Computed values

## scandium indium selenide (ScInSe<sub>2</sub>) (R3m, rhombohedral)
r²SCAN+SOC results
remark: The undoped crystal's own electrons and holes change the coefficient by 10 μV/K or more up to 10¹⁹ per cm³ at 300 K, up to 10¹⁹ at 600 K and up to 10²⁰ at 900 K, and the second set's often at heavier doping and lower temperature too. Those values, of which some even have their sign reversed, hang on the gap, and on giving electrons and holes the same relaxation time. r2SCAN usually makes a gap too narrow. HSE06 gives these bands a gap of 0.36 eV
undoped Seebeck coefficient (300 K): -7 μV/K
undoped Seebeck coefficient (600 K): -9 μV/K
undoped Seebeck coefficient (900 K): 1 μV/K

## rubidium potassium iodide (Rb<sub>5</sub>KI<sub>6</sub>) (C2/m, monoclinic)
r²SCAN+rVV10 results
volume: 48 Å³ per atom

## P-43m Cu<sub>3</sub>TaS<sub>4</sub>(110) grown on Pnma LaFeO<sub>3</sub>(100)
r²SCAN+rVV10 with HSE06 band edges results
valence offset (film less substrate): 1.44 eV
conduction offset (film less substrate): 0.63 eV

## InBa<sub>3</sub>AsP<sub>2</sub> (Cmce, orthorhombic), gap: HSE06, wavelength: 589, thickness: 50
r²SCAN with independent particles and HSE06's gap results
spread of the onset of absorption between polarisations: 0.19 eV
absorption coefficient at 589 nm: 8.91 per μm
limiting solar efficiency of a film 50 nm thick: 13.4 %
electronic permittivity by independent particles: 8.16

## CuSbTe2 (Pnma)
r²SCAN+rVV10 results
bulk modulus: 41 GPa

## calcium zirconium vanadium oxide (CaZrV<sub>2</sub>O<sub>8</sub>) (I-4m2, tetragonal)
r²SCAN+rVV10 results
shear modulus: 57 GPa
Young's modulus: 153 GPa

## holmium nitride (HoN) (Fm-3m, cubic)
RPBE results
lattice constant a: 4.913 Å
experimental value: a = 4.874 Å (NaCl type)

## CoMnO3 (R-3), at 300 K
r²SCAN+U results
frequency below which heat is carried (50%): 90 cm-1
frequency below which heat is carried (90%): 206 cm-1

## Gd2MgIrO6 (P21/c)
DFT (r2SCAN) results
quadrupole coupling size (Mg): 3.60 MHz
highest NQR line (Mg): 1.05 MHz

## KSbTe<sub>2</sub> (C2/c, monoclinic)
DFT (r2SCAN) results
lowest optical phonon at the zone centre (negative if imaginary): 28.24 cm⁻¹
mean lattice thermal conductivity at 300 K: 0.604 W/(m K)
mean lattice thermal conductivity at 300 K with a single isotope of each element: 0.606 W/(m K)

## BaSrZrS4 (I4mm)
DFT-PBEsol results
formation energy: -1.9 eV per atom

## Ga<sub>2</sub>MnPoO<sub>8</sub> (Cmmm, orthorhombic)
r²SCAN shifted to the HSE06 gap results
refractive index at long wavelengths: 2.50
electronic permittivity: 6.24
refractive index at 589 nm: 2.76
birefringence at long wavelengths: 0.234
birefringence at 589 nm: 0.238
onset of direct absorption at 1 per μm: 1.77 eV

## YGeAsO<sub>6</sub> (P312, trigonal)
r²SCAN, from the elastic constants results
longitudinal sound speed of a polycrystal: 7.48 km/s
shear sound speed of a polycrystal: 4.10 km/s
Debye temperature from the elastic constants: 600 K

## intermetallic Sc<sub>5</sub>RuPd<sub>4</sub> (P4/mmm, tetragonal)
r²SCAN+SOC results
remark: doubtful: it includes the strain energy of another functional's geometry
formation energy: -0.9 eV per atom

## intermetallic Li<sub>6</sub>Au<sub>5</sub>Cd (Immm, orthorhombic)
DFT (r2SCAN) results
unscreened plasma energy of free electrons: 7.07 eV
least unscreened plasma energy over polarisations: 6.65 eV
lowest plasmon: 7.46 eV
plasmonic quality −ε1/ε2 at 633 nm: 1.3
sunlight absorbed by an opaque piece: 20 %
daylight through a 10 nm film: 24 %

## AlSiTe<sub>3</sub> (P-31m, trigonal)
G0W0@r²SCAN (with r²SCAN's spin-orbit coupling added) results
computed excess of the least direct gap over the band gap by G0W0 with spin-orbit coupling: 0.17 eV